DFT results

Compound & Space group & Functional & Remark & Result \\
\hline
BGaO$_4$Sr & Pbam, #55 & r²SCAN & has imaginary modes & largest imaginary phonon frequency -30 cm-1; highest lattice vibrational frequency 1367 cm-1 \\
CaSc3O5 & Cmcm & r²SCAN & - & bulk modulus 165 GPa \\